First-principles data

Calculations on Sr2SeI2 in P-3m1 with PBEsol+D3(BJ) yield a volume of the unit cell (5 atoms) of 178.7 Å³.